Simulation summary

| Crystal | Symmetry | Functional | Result |
|---|---|---|---|
| P2PdSn4 | P2/m, #10 | r²SCAN+rVV10 | electrons per atom (filled shells, P 3p) 3.7; band centre from the Fermi level (filled shells, P 3p) -3.96 eV |
| Rh2In2Sn | P4/mbm | r2SCAN | electrons per atom (filled shells, Sn 5s) 1.3; band centre from the Fermi level (filled shells, Sn 5s) -8.00 eV; electrons per atom (filled shells, Sn 5p) 2.3; band centre from the Fermi level (filled shells, Sn 5p) -4.04 eV |